{"formula": "columbite-type MgNb2O6", "case": "gap: HSE06, wavelength: 589, thickness: 500", "xc": "r2SCAN+rVV10 with independent particles and HSE06's gap", "variation of the optical absorption onset with polarisation [eV]": 0.03, "α at λ = 589 nm [per μm]": 0.00, "high-frequency dielectric constant ε_∞ in the independent-particle approximation": 4.62, "Abbe number V_d": 29.6}
{"formula": "Li4Cd3ZnP4", "sg": "I-42m, #121", "case": "gap: HSE06, wavelength: 1550, thickness: 500", "xc": "r2SCAN with independent particles and HSE06's gap", "variation of the optical absorption onset with polarisation [eV]": 0.04, "α at λ = 1550 nm [per μm]": 0.00, "theoretical maximum solar cell efficiency for a film 500 nm thick [%]": 27.9, "high-frequency dielectric constant ε_∞ in the independent-particle approximation": 8.76}